1. monoclinic InTe in #12: PET-MAD-S 1.6+D3(BJ) (machine-learned potential) (remark: doubtful: it relaxed to a cell whose proportions differ from the given one's by over 8%) cell volume V (Z = 4) 259.2 Å³
2. monoclinic SnSi6 in #11: DFT (r2SCAN) unit cell volume 1555 Å³, number of formula units Z 10, volume per atom 22.21 Å³
3. hexagonal Eu4Au9Cd13 in #187: PBE+U cell volume V 635.2 Å³, number of atoms in the cell 26, volume per atom 24.43 Å³
4. tetragonal TlLaF4 in #123: DFT (r2SCAN) unit cell volume 110.5 Å³, number of atoms in the cell 6
5. cubic perovskite BaTiO3: hybrid DFT (HSE06) cell volume (5 atoms) 62.98 Å³, volume per atom 12.60 Å³
6. hexagonal Bi2GaInS6 in #187: SevenNet-0 (machine-learned potential) conventional cell volume 251.9 Å³, number of formula units Z 1, volume per atom 25.19 Å³
7. tetragonal Ru4PtAl5 in #123: hybrid DFT (HSE06) conventional cell volume 133.2 Å³, number of atoms in the cell 10
8. monoclinic LiBO2 in #15: rVV10 unit cell volume (16 atoms) 158.3 Å³